Simulation summary

* Ag2B2Te3Se (space group C2, monoclinic): DFT-PBEsol harmonic mean of the directional hole effective masses 0.189 m0, shear modulus (VRH average) 23.59 GPa, VRH Young's modulus 62.79 GPa, highest Γ-point phonon frequency of the simulation cell 556.4 cm-1, Voigt-Reuss-Hill Poisson ratio ν_VRH 0.331, longitudinal wave speed cL in a polycrystal 3.762 km s⁻¹
* Sr2Ca2Sb2Se (space group I4/mmm, tetragonal): BEEF-vdW harmonic mean of the directional hole effective masses 0.324 m0
* SrVAsO6 (space group P312, trigonal): DFT-r2SCAN (remark: doubtful) harmonic mean of the directional hole effective masses 6.314 m0
* LaAgSe2O8 (space group P-3m1, trigonal): DFT-PBEsol (remark: doubtful: two programs disagree under PBEsol) harmonic mean of the directional hole effective masses 3.802 m0
* RaVF6 (space group R-3m): DFT-r2SCAN (remark: doubtful) harmonic mean of the directional hole effective masses 7.454 m0
* CaTa2O6 (space group C2/m): TASK (remark: doubtful) harmonic mean of the directional hole effective masses 1.425 m0
* MgGa2Se2S2 (space group C2, monoclinic), on the lattice of MgAl2Se2S2: mTASK (remark: doubtful) harmonic mean of the directional hole effective masses 0.752 m0
* FrAsH (space group C2/m, monoclinic): r²SCAN+SOC harmonic mean of the directional hole effective masses 0.653 m0